Computed values

Q: What does r2SCAN+rVV10 give for C22H28N2NiO10 in P-1?
A: The volume of the unit cell (63 atoms) is 553.8 Å³ and the volume per atom is 8.790 Å³.

Task: estimate the r2SCAN meta-GGA result for orthorhombic Pb2SnS3 in No. 59.
Answer: volume of the unit cell 316.9 Å³ and number of formula units Z 2

Q: What does r2SCAN meta-GGA give for rhombohedral Li2ZnMo2N4 in No. 166?
A: The volume of the unit cell (hexagonal axes) is 295.4 Å³ and the number of atoms in the cell is 27.

Task: estimate the GGA-PBEsol result for tetragonal Zr4CrS4 in No. 87.
Answer: volume of the unit cell (18 atoms) 332.4 Å³

Q: What does RPBE give for rhombohedral VWCS in No. 160?
A: The volume of the unit cell (hexagonal axes, 12 atoms) is 151.7 Å³.

Q: What does r2SCAN meta-GGA give for La4RhCu3 in Pmm2?
A: The volume of the unit cell (8 atoms) is 198.2 Å³.

Task: estimate the MACE-MPA-0 (machine-learned potential) result for orthorhombic MgGe2O5 in No. 63.
Answer: volume of the unit cell (32 atoms) 353.9 Å³

Q: What does RPBE give for rhombohedral ordered AlSb0.5P0.5 in No. 166?
A: The volume of the unit cell (hexagonal axes) is 243.7 Å³ and the number of atoms in the cell is 12.

Q: What does GGA-PBEsol give for cubic TaFeCoGa in No. 216?
A: The volume of the unit cell is 201.2 Å³, the number of formula units Z is 4 and the volume per atom is 12.58 Å³.

Q: What does HSEsol give for Co3NiMn4 in Im-3m?
A: The volume of the unit cell (16 atoms) is 195.4 Å³.

Task: estimate the r2SCAN meta-GGA result for tetragonal HfTa2Al2 in No. 127.
Answer: volume of the unit cell (Z = 2) 176.1 Å³

Task: estimate the r2SCAN meta-GGA result for tetragonal Sc2Mg in No. 139.
Answer: volume of the unit cell 144.6 Å³ and number of formula units Z 2

Q: What does DFT-LDA give for hexagonal Mn5Si3 in No. 193?
A: The volume of the unit cell (16 atoms) is 168.5 Å³.

Q: What does GGA-PBEsol give for monoclinic CaMg3Se4 in No. 8?
A: The volume of the unit cell is 448.4 Å³ and the number of atoms in the cell is 16.

Q: What does PET-OMat-S (machine-learned potential) give for rhombohedral NiCuAl2 in No. 160?
A: The volume of the unit cell (hexagonal axes, 12 atoms) is 160.4 Å³ and the volume per atom is 13.37 Å³.

Task: estimate the r2SCAN meta-GGA result for tetragonal NdAu2Al2 in No. 129.
Answer: volume of the unit cell 201.7 Å³ and number of formula units Z 2

Task: estimate the r2SCAN meta-GGA result for tetragonal Rb3Cr(O2)4 in No. 121.
Answer: volume of the unit cell (24 atoms) 379.4 Å³

Q: What does PBEsol+D3(BJ) give for orthorhombic BaSrHgSb2 in No. 36?
A: The volume of the unit cell is 626.8 Å³ and the number of atoms in the cell is 20.

Task: estimate the PBE+D3(BJ) result for SnCdO2 in P4mm.
Answer: volume of the unit cell (Z = 1) 68.11 Å³ and volume per atom 17.03 Å³

Task: estimate the r2SCAN meta-GGA result for rhombohedral Ag8Cu in No. 148.
Answer: volume of the unit cell (hexagonal axes, 27 atoms) 450.7 Å³

Q: What does r2SCAN+rVV10 give for tetragonal indium monoselenide (InSe) in No. 140?
A: The volume of the unit cell is 437.4 Å³, the number of formula units Z is 8 and the volume per atom is 27.34 Å³.

Task: estimate the GGA-PBEsol result for tetragonal CsRbCa2P2 in No. 99.
Answer: volume of the unit cell 196.8 Å³ and number of atoms in the cell 6

Task: estimate the optPBE-vdW result for Ba3Cr2S6 in I4/mmm.
Answer: volume of the unit cell (Z = 2) 560.2 Å³

Q: What does r2SCAN meta-GGA give for Mg6WN8Se in Pm?
A: The volume of the unit cell is 200.2 Å³ and the number of atoms in the cell is 16.